Calculated properties

Within r²SCAN+rVV10, a-Zr₀.₅₁Pb₀.₄₉O₁.₅₁ (remark: a learned potential made the glass) is found to have a vibrational entropy at 300 K of 3.10 k_B per atom and a zero-point energy of 55.6 meV/atom.

Within r²SCAN+rVV10, a-In₀.₃₁Sn₀.₂₇Ga₀.₂₃Zn₀.₁₉O₁.₅₄ (remark: a learned potential made the glass) is found to have a vibrational entropy at 300 K of 2.54 k_B per atom and a zero-point energy of 64.8 meV/atom.

a-Si₀.₅₅Li₀.₃₃Y₀.₁₂O₁.₄₄₅ was studied in r²SCAN+rVV10 (remark: a learned potential made the glass), where its vibrational entropy at 300 K equals 1.88 k_B per atom and its zero-point energy equals 91.9 meV/atom.

Within r²SCAN+rVV10, amorphous La58Zr42 oxide (remark: a learned potential made the glass) is found to have a vibrational entropy at 300 K of 2.80 k_B per atom and a zero-point energy of 56.7 meV/atom.

a-Si₀.₅₄Al₀.₄₆O₁.₇₇ was studied in r²SCAN+rVV10 (remark: a learned potential made the glass), where its vibrational entropy at 300 K equals 1.67 k_B per atom and its zero-point energy equals 98.7 meV/atom.

Within r²SCAN+rVV10, a-H₁₂O₁₀Si₇₈ (2.380 g/cm3) (remark: a learned potential made the glass) is found to have a vibrational entropy at 300 K of 2.16 k_B per atom and a zero-point energy of 83.1 meV/atom.

Within DFT (r2SCAN), amorphous Al₁₅Ti₁₇W₆₈ alloy (remark: a learned potential made the glass; some cells are partly ordered) is found to have a vibrational entropy at 300 K of 4.08 k_B per atom and a zero-point energy of 32.5 meV/atom.

a-Zn₀.₆₃In₀.₃₇O₁.₁₉ was studied in r²SCAN+rVV10 (remark: a learned potential made the glass), where its vibrational entropy at 300 K equals 2.83 k_B per atom and its zero-point energy equals 57.8 meV/atom.

a-SiBaAlOxNy (Si:Ba:Al = 57:33:10, O:N = 84:16) was studied in r²SCAN+rVV10 (remark: a learned potential made the glass), where its vibrational entropy at 300 K equals 2.24 k_B per atom and its zero-point energy equals 87.2 meV/atom.

Within r²SCAN+rVV10, a-Ge₂₅Sb₁₈Se₅₇ (remark: a learned potential made the glass) is found to have a vibrational entropy at 300 K of 5.05 k_B per atom and a zero-point energy of 25.1 meV/atom.

a-O₀.₅₇₁₄Ga₀.₂₈₅₇Zn₀.₁₄₂₉ was studied in r²SCAN+rVV10 (remark: a learned potential made the glass), where its vibrational entropy at 300 K equals 2.48 k_B per atom and its zero-point energy equals 67.4 meV/atom.

Within r²SCAN+rVV10, amorphous N55Si45 at 2.714 g/cm³ (remark: a learned potential made the glass) is found to have a vibrational entropy at 300 K of 1.27 k_B per atom and a zero-point energy of 104 meV/atom.

a-Si₀.₆₈N₀.₃₂ (2.447 g/cm3) was studied in r²SCAN+rVV10 (remark: a learned potential made the glass), where its vibrational entropy at 300 K equals 1.80 k_B per atom and its zero-point energy equals 83.8 meV/atom.

a-Si–C–H (29 at.% Si, 38 at.% C and 33 at.% H, 2.379 g/cm3) was studied in r²SCAN+rVV10 (remark: a learned potential made the glass), where its vibrational entropy at 300 K equals 0.936 k_B per atom and its zero-point energy equals 169 meV/atom.

amorphous B₁₈Co₈₂ alloy was studied in DFT (r2SCAN) (remark: a learned potential made the glass), where its vibrational entropy at 300 K equals 3.10 k_B per atom and its zero-point energy equals 47.2 meV/atom.

amorphous Ge17Se68Te15 was studied in r²SCAN+rVV10 (remark: a learned potential made the glass), where its vibrational entropy at 300 K equals 5.20 k_B per atom and its zero-point energy equals 25.4 meV/atom.

Within r²SCAN+rVV10, a-SiYBOxNy (Si:Y:B = 45:35:20, O:N = 50:50) (remark: a learned potential made the glass) is found to have a vibrational entropy at 300 K of 1.77 k_B per atom and a zero-point energy of 97.1 meV/atom.

Within DFT (r2SCAN), amorphous Si₂₀Ta₂₅Zr₅₅ alloy (remark: a learned potential made the glass) is found to have a vibrational entropy at 300 K of 4.20 k_B per atom and a zero-point energy of 31.1 meV/atom.

a-W₀.₅B₀.₄Ti₀.₁ was studied in DFT (r2SCAN) (remark: a learned potential made the glass), where its vibrational entropy at 300 K equals 2.92 k_B per atom and its zero-point energy equals 59.3 meV/atom.

a-SiBAlOxNy (Si:B:Al = 62:28:10, O:N = 38:62) was studied in r²SCAN+rVV10 (remark: a learned potential made the glass), where its vibrational entropy at 300 K equals 1.26 k_B per atom and its zero-point energy equals 116 meV/atom.

amorphous Hf₁₁Ni₈Si₆W₇₅ alloy was studied in DFT (r2SCAN) (remark: a learned potential made the glass; some cells are partly ordered), where its vibrational entropy at 300 K equals 4.43 k_B per atom and its zero-point energy equals 27.8 meV/atom.

Within r²SCAN+rVV10, a-Te₀.₅Si₀.₂₅S₀.₂₅ (remark: a learned potential made the glass) is found to have a vibrational entropy at 300 K of 4.58 k_B per atom and a zero-point energy of 36.3 meV/atom.

a-Si₁₆Te₈₄ was studied in r²SCAN+rVV10 (remark: a learned potential made the glass), where its vibrational entropy at 300 K equals 5.66 k_B per atom and its zero-point energy equals 23.0 meV/atom.

a-Sn₀.₆₈In₀.₁₆Zn₀.₁₆O₁.₇₆ was studied in r²SCAN+rVV10 (remark: a learned potential made the glass), where its vibrational entropy at 300 K equals 2.45 k_B per atom and its zero-point energy equals 66.3 meV/atom.

amorphous C54Si28N18 at 2.683 g/cm³ was studied in r²SCAN+rVV10 (remark: a learned potential made the glass; the alloy has partly unmixed), where its vibrational entropy at 300 K equals 1.014 k_B per atom and its zero-point energy equals 126 meV/atom.

Within r²SCAN+rVV10, a-SiBYAlOxNy (Si:B:Y:Al = 62:17:11:10, O:N = 80:20) (remark: a learned potential made the glass) is found to have a vibrational entropy at 300 K of 1.61 k_B per atom and a zero-point energy of 105 meV/atom.

Within r²SCAN+rVV10, amorphous Ti50Ta30Zr20 oxide (remark: a learned potential made the glass) is found to have a vibrational entropy at 300 K of 2.21 k_B per atom and a zero-point energy of 73.0 meV/atom.

a-Zn₀.₆₂In₀.₂Ga₀.₁₃Sn₀.₀₅O₁.₂₁₅ was studied in r²SCAN+rVV10 (remark: a learned potential made the glass), where its vibrational entropy at 300 K equals 2.72 k_B per atom and its zero-point energy equals 60.4 meV/atom.

Within DFT (r2SCAN), amorphous Co62Zr17Fe14Ni7 (remark: a learned potential made the glass) is found to have a vibrational entropy at 300 K of 3.81 k_B per atom and a zero-point energy of 33.6 meV/atom.

a-Si₀.₅₅La₀.₃₆Mg₀.₀₉O₁.₇₃ was studied in r²SCAN+rVV10 (remark: a learned potential made the glass), where its vibrational entropy at 300 K equals 2.21 k_B per atom and its zero-point energy equals 83.9 meV/atom.

Within r²SCAN+rVV10, a-SiAlOxNy (Si:Al = 61:39, O:N = 74:26) (remark: a learned potential made the glass) is found to have a vibrational entropy at 300 K of 1.50 k_B per atom and a zero-point energy of 101 meV/atom.

amorphous B₃₀Co₂₂Fe₄₈ alloy was studied in DFT (r2SCAN) (remark: a learned potential made the glass), where its vibrational entropy at 300 K equals 2.72 k_B per atom and its zero-point energy equals 55.7 meV/atom.